Computed values

| compound | space group | system | theory | remark | result |
|---|---|---|---|---|---|
| KSnVO5 | C2/c | - | DFT (r2SCAN) | - | electron density of states mass 1.2 m_e; effective density of conduction states at 300 K 3.2e+19 per cm³; distance to the next conduction band 0.89 eV; hole mass 6.0 m_e; hole density of states mass 10 m_e; effective density of valence states at 300 K 8.4e+20 per cm³ |
| ZnO | - | F migration by the vacancy mechanism, wurtzite, on O's site, paired with a vacancy of O, charge +1 | RPA+ on HSE06's orbitals | this method missed its lab check | migration barrier (within the (0 0 1) plane) 2.66 eV |